DFT results

Calculations on Sr2Cu2HfS5 (C2/m) with r²SCAN yield a volume of the conventional unit cell (20 atoms) of 412.2 Å³.
With r²SCAN, we obtain for hexagonal B2 Ir3 Pu1 (P6/mmm) a cell volume V (Z = 1) of 80.82 Å³.
With GGA-PBEsol, we obtain for monoclinic As1 Nb3 S6 (P2₁/m) a unit cell volume (Z = 2) of 353.9 Å³ and a volume per atom of 17.69 Å³.
With MACE-MPA-0 (machine-learned potential), we obtain for tetragonal Er1 Ga4 Zr2 (I4/mmm) a unit cell volume (Z = 2) of 278.6 Å³.
Calculations on LiAuGa (P63/mmc) with r²SCAN yield a cell volume V of 96.48 Å³ and a number of atoms in the cell of 6.
With HISS, we obtain for trigonal Se3 Sn1 Te1 Zn3 (P3m1) a conventional cell volume of 215.0 Å³ and a number of atoms in the cell of 8.
With GGA-PBEsol, we obtain for TiTa2C2Si (P-3m1) a volume of the conventional unit cell (Z = 1) of 74.84 Å³.
Calculations on monoclinic Ca2 Pb3 Sn1 Te6 (C2) with GGA-PBEsol (remark: doubtful: it relaxed to a cell whose proportions differ from the given one's by over 8%) yield a unit cell volume of 780.6 Å³ and a number of atoms in the cell of 24.
With SevenNet-0 (machine-learned potential), we obtain for cubic perovskite barium titanium oxide a unit cell volume of 65.71 Å³, a number of atoms in the cell of 5 and a volume per atom of 13.14 Å³.
With PBE+D3(BJ), we obtain for ScVSe2Te2 (P-6m2) a conventional cell volume (6 atoms) of 142.1 Å³.
Calculations on RuIr (P3m1) with r²SCAN yield a cell volume (6 atoms) of 83.20 Å³.
With LDA, we obtain for spinel CuTi₂S₄ (Fd3̄m) a cell volume of 934.1 Å³ and a number of atoms in the cell of 56.
With r²SCAN, we obtain for Ag2Zn3F8 (C2/m) a unit cell volume (26 atoms) of 360.4 Å³.
Calculations on orthorhombic ordered TaSi₀.₇₅Ge₀.₂₅ (Pmmm) with GGA-PBE yield a unit cell volume (8 atoms) of 129.1 Å³.
With r2SCAN+rVV10, we obtain for CmPS3 (P-1) a cell volume V (20 atoms) of 479.2 Å³ and a volume per atom of 23.96 Å³.
Calculations on orthorhombic In1 Mg1 Ti1 (Pmmn) with r²SCAN yield a unit cell volume (6 atoms) of 121.4 Å³ and a volume per atom of 20.23 Å³.